Simulation summary

[r2SCAN] La4Rh7Bi6 (Im-3m): computed Eg (with SOC) = 0.00 eV
[r2SCAN] NaNb3O16Te4 (P21/m): DOS effective mass md* of the conduction band = 4.7 m_e, conduction band effective density of states Nc at 300 K = 2.6e+20 per cm³, ΔE to next CB = 0.26 eV, mh = 3.4 m_e, density of states effective mass of holes = 3.3 m_e, effective DOS Nv (T = 300 K) = 1.5e+20 per cm³
[r2SCAN shifted to the HSE06 gap] BCl4KO12S4 (Cc): direct-transition absorption onset at α = 1 × 10⁴ cm⁻¹ = 6.73 eV, computed E_onset − Eg = 0.13 eV, direct-transition absorption onset at α = 10 × 10⁴ cm⁻¹ = 7.30 eV, α_dir(589 nm) = 0.00 per μm, theoretical maximum power conversion efficiency of a 0.5 μm thick solar cell from direct absorption = 0.0 %
[r2SCAN] BiNb9 (P4/nmm): computed VBM–CBM gap = 0.0 eV
[HSE06] a-ZrO (atomic ratio Zr:O = 33.3:66.7), Pb-for-Zr substitution (Pb_Zr), site average (remark: this method missed its lab check; a learned potential made the glass): vertical (Franck–Condon) -2 → -1 transition level above the VBM = 1.28 eV, vertical (Franck–Condon) -2 → -1 transition level below the CBM = 3.93 eV
[optB88-vdW] BaAgIn6 (P4/mmm) (remark: doubtful): D(E) averaged from about 0.2 eV below to about 0.2 eV above EF = 0.294 states/eV per atom
[r2SCAN] vanadium monoboride (Pnma): average interband ε₂ between 800 and 2500 nm = 42
[r2SCAN+rVV10 and r2SCAN] AgAl2CuTe4 (I-4) (remark: signs depend on the cell's orientation): piezoelectric tensor component e14 = -0.04 C/m2, piezoelectric tensor component e15 = 0.01 C/m2, piezoelectric tensor component e31 = 0.00 C/m2, piezoelectric tensor component e36 = 0.01 C/m2
[LDA] PdRh (I41/amd): D(E) averaged from about 0.2 eV below to about 0.2 eV above EF = 1.776 states/eV per atom, average Fermi velocity = 2.951 10⁵ m/s
[r2SCAN+rVV10 with HSE06 band edges] As4Sr3 (Fdd2), Te-for-As substitution (Te_As), 16b position, fractional coordinates 0.09, 0.33, 0.48: zero-phonon line for electron capture in charge state +1 = 0.61 eV, relaxation energy for electron capture in charge state +1 = 0.34 eV, average phonon energy for electron capture in charge state +1 = 16 meV, lower bound to the Huang-Rhys S factor for electron capture at a centre in charge state +1 = 20.8, configuration-coordinate crossing-point barrier for electron capture by the +1 charge state = 0.06 eV
[HSE06] ordered CuTe0.25S0.75 (Pmn21): computed VBM–CBM gap = 0.0 eV
[r2SCAN] Ga3Hf2Zn3 (Pmmm): bulk modulus B0 = 118 GPa
[r2SCAN with HSE06 band edges] AgAl2CuS4 (I-42m), Al on the Cu site (Al_Cu) (remark: further charges may be stable): (2+/0) CTL above the VBM = 1.77 eV, (2+/0) CTL below the CBM = 0.80 eV
[r2SCAN+rVV10] Ba3In2Te6 (C2/c): computed direct gap Eg^dir = 1.70 eV, computed Eg (with SOC) = 1.51 eV
[r2SCAN] BiSc2NpO8 (Cmmm): E_hull = 77 meV/atom, E_coh per atom = 5.96 eV per atom, mass per unit volume = 6.90 g/cm³, E_form (SOC) = -2.819 eV per atom
[r2SCAN+rVV10] Cs2STe2V2 (Cmmm): total magnetic moment per atom = 0.0 μB/atom
[SCAN+rVV10] Rh5Zn (Cmmm) (remark: doubtful: it includes the strain energy of another functional's geometry): formation energy from the elements = -0.1 eV per atom
[r2SCAN+rVV10] Cu2RuO5 (P4mm): dE_g/dP = -0.9 meV/GPa, computed volume deformation potential of the band gap aV = 0.01 eV, computed direct-gap volume deformation potential aV = -0.03 eV, normalized volume derivative of the magnetic moment, (V/M)(dM/dV) = 0.03, bulk modulus of elasticity = 16.3 GPa
[r2SCAN] Pd3Pt2Sr (P6/mmm): modulus of rigidity = 55.3 GPa, elastic modulus (E) = 146 GPa, ν = 0.32, mass per unit volume = 11.8 g/cm³, bulk modulus of elasticity = 134 GPa, AU = 0.31
[r2SCAN] CsCl-type LaCd (Pm-3m): reflectance at 450 nm = 52 %, reflectance at 550 nm = 61 %, reflectance at 633 nm = 57 %, reflectance at 650 nm = 57 %
[r2SCAN+rVV10] PbSe (Cmcm), neutral Pb vacancy, Pb-rich: change in total magnetic moment = 0.0 μ_B
[HSE06] barium molybdate (C2/m), (001) surface, O (out of BaO3) termination above O, from the bulk band edges: surface electron affinity χ = 3.2 eV
[r2SCAN+rVV10] Br2ClGeRb (P4/mmm): mean net atomic charge of Rb from Bader analysis = 0.89 e, mean net atomic charge of Ge from Bader analysis = 1.06 e, mean net atomic charge of Br from Bader analysis = -0.63 e, mean net atomic charge of Cl from Bader analysis = -0.69 e
[r2SCAN+rVV10] Ba4Cl2PdPt (P2/m): unscreened Drude ħω_p = 2.79 eV, minimum unscreened ħω_p over polarizations = 1.33 eV, energy of the lowest-lying plasmon = 1.41 eV, interband absorption onset energy = 0.59 eV, width of the transparency window above the plasmon = 0.00 eV, solar absorptivity of the opaque material = 70 %
[r2SCAN] CaGa2P4Zn2 (R-3m): mass per unit volume = 3.98 g/cm³, energy above the convex hull of competing phases = 114 meV/atom, E_coh per atom = 3.28 eV per atom
[PET-OMat-S (machine-learned potential)] MoN5Nb3Zr (Imm2): lowest zone-centre optic mode frequency (negative when imaginary) = -170.5 cm^-1
[r2SCAN] stoiberite (Cu5O10V2): dE_g/dP = -39.7 meV/GPa, computed volume deformation potential of the band gap aV = 2.14 eV, normalized volume derivative of the magnetic moment, (V/M)(dM/dV) = 0.12, bulk modulus of elasticity = 53.9 GPa
[r2SCAN] Ni2Zn (C2/m): EFG Vzz (Zn) = -1.16 ×10²¹ V/m², EFG asymmetry parameter η at the Zn site = 0.45, modulus of the zinc nuclear quadrupole coupling e²Qq/h = 3.43 MHz, maximum zinc nuclear quadrupole resonance (NQR) frequency = 0.991 MHz
[r2SCAN] AgCdCuSc (F-43m): formation energy from the elements = -0.2 eV per atom
[r2SCAN+U] AgMnPO4 (P-1), (011) surface, ending in 4 O over Mn: site-projected magnetic moment of the outermost Mn atoms = 4.12 μ_B
[LDA] Ti6HfTa2In3 (Cmmm): D(E) averaged from about 0.4 eV below to about 0.4 eV above EF = 1.192 states/eV per atom
[r2SCAN+rVV10] amorphous Ta61Bi29Al10 oxide (remark: a learned potential made the glass): high-frequency dielectric constant = 4.50, relative permittivity εr (static) = 22.7